r2SCAN predicts that BaReO4 in I41/a has a θCW of 0.56 K.
r²SCAN+U predicts that FeSnF6 in C2/m has a θCW of -26 K.
r2SCAN predicts that KPbCo2Br8 in R-3 has a θCW of 63 K.
r²SCAN+rVV10 gives Cs2AgGdCl6 in Fm-3m a θCW of -0.72 K.
r2SCAN predicts that TiNbMnFe in P4mm has a θCW of 361 K.
r²SCAN+U gives MnTiTaO6 in P42nm a θCW of -41 K.
r²SCAN+U predicts that BaWF5 in C2/c has a θCW of -18 K.
r²SCAN+U gives Zn2NiTeO6 in C2/c a θCW of 26 K.
r2SCAN predicts that V4S9Br4 in P4/nmm (remark: With all its spins parallel, the crystal lies 44 meV per spin above this order in r2SCAN+rVV10, which is far more than in the model. So its spins don't follow the model, and none of these values can be relied on) has a θCW of 139 K.
r2SCAN gives AgS2O7 in P-1 a θCW of -224 K.
r²SCAN+U predicts that SrCo2F6 in P-31m has a θCW of 18 K.
r2SCAN gives YCoP in P63/mmc a θCW of 194 K.
r2SCAN gives TlCrRuO6 in P312 a θCW of -230 K.
r²SCAN+U+rVV10 predicts that K2CoCl4 in P21/c (remark: Some of its fitted couplings may be false, so none of these values can be relied on) has a θCW of -0.57 K.
r²SCAN+U+rVV10 gives Rb3Mo2Br9 in P63/mmc a θCW of -251 K.
r2SCAN predicts that VNi2Pt2 in C2/m has a θCW of 7.5 K.